Calculated properties

PdTi2BaAs4 (space group P-1) was studied in a learned potential, harmonic, on a structure that the potential relaxed and DFT didn't, where its ratio of the lowest phonon gap's upper edge to its lower (1 if there is no gap) by a learned potential equals 1, its zero-point energy by a learned potential equals 29.6 meV per atom and its vibrational entropy at 298 K by a learned potential equals 276.8 J/(mol K). Within PET-MAD, harmonic, on a structure that the potential relaxed and DFT didn't, SnScBiO5 (space group P21/c) is found to have a ratio of the lowest phonon gap's upper edge to its lower (1 if there is no gap) by a learned potential of 1, a zero-point energy by a learned potential of 61.6 meV per atom and a vibrational entropy at 298 K by a learned potential of 167.2 J/(mol K). Within a learned potential, harmonic, on a structure that the potential relaxed and DFT didn't, calcium ferrite (CaFe2O4) (space group Cmcm) is found to have a ratio of the lowest phonon gap's upper edge to its lower (1 if there is no gap) by a learned potential of 1, a zero-point energy by a learned potential of 64.2 meV per atom and a vibrational entropy at 298 K by a learned potential of 125.3 J/(mol K). Experiment gives CaFe2O4 (Pnma) a standard entropy of 145 J/(mol K) (298 K). Within a learned potential, harmonic, on a structure that the potential relaxed and DFT didn't, Ga3CdY (space group I-4m2) (element: Y) is found to have a ratio of the lowest phonon gap's upper edge to its lower (1 if there is no gap) by a learned potential of 1.33, a zero-point energy by a learned potential of 23.3 meV per atom, a vibrational entropy at 298 K by a learned potential of 206.0 J/(mol K), a mean frequency of Y's vibrations by a learned potential of 100 cm⁻¹ and a root-mean-square displacement of Y along one axis at 298 K by a learned potential of 0.116 Å. Within a learned potential, harmonic, on a structure that the potential relaxed and DFT didn't, NiRe3Si4 (space group R3) is found to have a ratio of the lowest phonon gap's upper edge to its lower (1 if there is no gap) by a learned potential of 1.21, a zero-point energy by a learned potential of 45.7 meV per atom and a vibrational entropy at 298 K by a learned potential of 204.8 J/(mol K). perfluoroethane (C2F6) (space group C2/m) was studied in a learned potential, harmonic, on a structure that the potential relaxed and DFT didn't, where its ratio of the lowest phonon gap's upper edge to its lower (1 if there is no gap) by a learned potential equals 1.1, its zero-point energy by a learned potential equals 103.7 meV per atom and its vibrational entropy at 298 K by a learned potential equals 181.6 J/(mol K). Rb2GeI2Cl2 (space group Cmcm) was studied in a learned potential, harmonic, on a structure that the potential relaxed and DFT didn't, where its ratio of the lowest phonon gap's upper edge to its lower (1 if there is no gap) by a learned potential equals 1, its zero-point energy by a learned potential equals 16.9 meV per atom and its vibrational entropy at 298 K by a learned potential equals 355.6 J/(mol K). Hf7Si (space group Fmmm) was studied in PET-MAD, harmonic, on a structure that the potential relaxed and DFT didn't, where its ratio of the lowest phonon gap's upper edge to its lower (1 if there is no gap) by a learned potential equals 1.6, its zero-point energy by a learned potential equals 25.0 meV per atom and its vibrational entropy at 298 K by a learned potential equals 317.6 J/(mol K). Sc2Ba2Te5 (space group Pnma) was studied in PET-MAD, harmonic, on a structure that the potential relaxed and DFT didn't, where its ratio of the lowest phonon gap's upper edge to its lower (1 if there is no gap) by a learned potential equals 1, its zero-point energy by a learned potential equals 19.8 meV per atom and its vibrational entropy at 298 K by a learned potential equals 405.0 J/(mol K). BeNaP (space group P63/mmc) was studied in a learned potential, harmonic, on a structure that the potential relaxed and DFT didn't, where its ratio of the lowest phonon gap's upper edge to its lower (1 if there is no gap) by a learned potential equals 1.45, its zero-point energy by a learned potential equals 58.3 meV per atom and its vibrational entropy at 298 K by a learned potential equals 66.6 J/(mol K). Within a learned potential, harmonic, on a structure that the potential relaxed and DFT didn't, TiCa2O4 (space group Pnma) is found to have a ratio of the lowest phonon gap's upper edge to its lower (1 if there is no gap) by a learned potential of 1.34, a zero-point energy by a learned potential of 67.0 meV per atom and a vibrational entropy at 298 K by a learned potential of 130.9 J/(mol K). Within PET-MAD, harmonic, on a structure that the potential relaxed and DFT didn't, La2SnO4 (space group C2/c) is found to have a ratio of the lowest phonon gap's upper edge to its lower (1 if there is no gap) by a learned potential of 1, a zero-point energy by a learned potential of 47.0 meV per atom and a vibrational entropy at 298 K by a learned potential of 189.0 J/(mol K). Within a learned potential, harmonic, on a structure that the potential relaxed and DFT didn't, Zr4LaCa2LiAs8O32 (space group I-42m) (element: Li) is found to have a ratio of the lowest phonon gap's upper edge to its lower (1 if there is no gap) by a learned potential of 1.36, a zero-point energy by a learned potential of 76.9 meV per atom, a vibrational entropy at 298 K by a learned potential of 859 J/(mol K), a mean frequency of Li's vibrations by a learned potential of 243 cm⁻¹ and a root-mean-square displacement of Li along one axis at 298 K by a learned potential of 0.156 Å. Within PET-MAD, harmonic, on a structure that the potential relaxed and DFT didn't, WHfBaO6 (space group Pnnm) is found to have a ratio of the lowest phonon gap's upper edge to its lower (1 if there is no gap) by a learned potential of 1.06, a zero-point energy by a learned potential of 62.9 meV per atom and a vibrational entropy at 298 K by a learned potential of 206.1 J/(mol K). Ca2Sc2O5 (space group Cmcm) was studied in PET-MAD, harmonic, on a structure that the potential relaxed and DFT didn't, where its ratio of the lowest phonon gap's upper edge to its lower (1 if there is no gap) by a learned potential equals 1, its zero-point energy by a learned potential equals 61.9 meV per atom and its vibrational entropy at 298 K by a learned potential equals 164.7 J/(mol K). TaAl2CaS6 (space group P-1) was studied in PET-OMat, harmonic, on a structure that the potential relaxed and DFT didn't, where its ratio of the lowest phonon gap's upper edge to its lower (1 if there is no gap) by a learned potential equals 1, its zero-point energy by a learned potential equals 44.7 meV per atom and its vibrational entropy at 298 K by a learned potential equals 277 J/(mol K). Mo2NiO7 (space group C2/c) was studied in PET-OMat, harmonic, on a structure that the potential relaxed and DFT didn't, where its ratio of the lowest phonon gap's upper edge to its lower (1 if there is no gap) by a learned potential equals 1.15, its zero-point energy by a learned potential equals 69.5 meV per atom and its vibrational entropy at 298 K by a learned potential equals 187 J/(mol K). Ir5CaSi3 (space group Pnma) was studied in PET-MAD, harmonic, on a structure that the potential relaxed and DFT didn't, where its ratio of the lowest phonon gap's upper edge to its lower (1 if there is no gap) by a learned potential equals 1.38, its zero-point energy by a learned potential equals 40.0 meV per atom and its vibrational entropy at 298 K by a learned potential equals 265.5 J/(mol K). Ti3Mg2 (space group P4/nmm) was studied in PET-MAD, harmonic, on a structure that the potential relaxed and DFT didn't, where its ratio of the lowest phonon gap's upper edge to its lower (1 if there is no gap) by a learned potential equals 1, its zero-point energy by a learned potential equals 37.3 meV per atom and its vibrational entropy at 298 K by a learned potential equals 140.5 J/(mol K). AuTa3Sr (space group Pmma) was studied in PET-MAD, harmonic, on a structure that the potential relaxed and DFT didn't, where its ratio of the lowest phonon gap's upper edge to its lower (1 if there is no gap) by a learned potential equals 1, its zero-point energy by a learned potential equals 18.1 meV per atom and its vibrational entropy at 298 K by a learned potential equals 229.0 J/(mol K). MgNiAl5 (space group I4/mmm) was studied in PET-MAD, harmonic, on a structure that the potential relaxed and DFT didn't, where its ratio of the lowest phonon gap's upper edge to its lower (1 if there is no gap) by a learned potential equals 1, its zero-point energy by a learned potential equals 41.6 meV per atom and its vibrational entropy at 298 K by a learned potential equals 182.0 J/(mol K). SnDyO3Cl (space group C2/m) was studied in a learned potential, harmonic, on a structure that the potential relaxed and DFT didn't, where its ratio of the lowest phonon gap's upper edge to its lower (1 if there is no gap) by a learned potential equals 1.06, its zero-point energy by a learned potential equals 58.2 meV per atom and its vibrational entropy at 298 K by a learned potential equals 141.0 J/(mol K). Within PET-MAD, harmonic, on a structure that the potential relaxed and DFT didn't, Cu4WO5 (space group Cm) is found to have a ratio of the lowest phonon gap's upper edge to its lower (1 if there is no gap) by a learned potential of 1.22, a zero-point energy by a learned potential of 59.8 meV per atom and a vibrational entropy at 298 K by a learned potential of 266 J/(mol K). SnCoBi2O6 (space group C2/c) was studied in PET-OMat, harmonic, on a structure that the potential relaxed and DFT didn't, where its ratio of the lowest phonon gap's upper edge to its lower (1 if there is no gap) by a learned potential equals 1, its zero-point energy by a learned potential equals 51.6 meV per atom and its vibrational entropy at 298 K by a learned potential equals 259 J/(mol K).